Simulation summary

Formula; Space group; Method; Result
orthorhombic In4AlP4Sb; Imm2; PET-MAD-S 1.6 (machine-learned potential); "conventional cell volume 523.7 Å³; number of formula units Z 2"
InGa3N4; R3m; DFT-r2SCAN; conventional cell volume (hexagonal axes, 24 atoms) 297.3 Å³
orthorhombic BaSrZr2O6; Imm2; DFT-r2SCAN; "conventional cell volume 288.6 Å³; number of formula units Z 2"
trigonal In4Al2N5As; P3m1; r2SCAN+rVV10; conventional cell volume (12 atoms) 185.6 Å³